Crystal; Functional; Remark; Result
Ti₂AlC(0001) on a MgBr₂(0001) substrate; r2SCAN+rVV10; this method failed a lab check: work of separation; separation work 0.176 J/m2
BaSe₃(001) on an Y₂Ti₂O₇(100) substrate; r2SCAN+rVV10; -; "separation work 1.00 J/m2; closest atomic contact across the interface 2.60 angstrom; dipole-induced potential shift at the interface -0.28 eV"
Ca₄Sb₂O(001) on a MgF₂(100) substrate; r2SCAN+rVV10; -; "separation work 0.82 J/m2; closest atomic contact across the interface 2.22 angstrom; dipole-induced potential shift at the interface -0.55 eV"
Nb₂AlC(0001) on a SrSb₂O₆(101̄1) substrate, coincidence cell 3; r2SCAN+rVV10; this method failed a lab check: work of separation; separation work 3.83 J/m2
CuInTe₂(110) on a BP(110) substrate; r2SCAN+rVV10; -; "separation work 1.01 J/m2; closest atomic contact across the interface 2.18 angstrom; dipole-induced potential shift at the interface -0.745 eV"
InS(010) on a BeTe(110) substrate; r2SCAN+rVV10; -; "separation work 0.931 J/m2; closest atomic contact across the interface 2.02 angstrom; dipole-induced potential shift at the interface 0.981 eV"
PtCoO₂(0001) on a ScTaO₄(110) substrate; r2SCAN+rVV10; this method failed a lab check: work of separation; separation work 2.30 J/m2
Ba₃SnO(100) on a Ca₂GeO₄(010) substrate; r2SCAN+rVV10; this method failed a lab check: work of separation; separation work 1.17 J/m2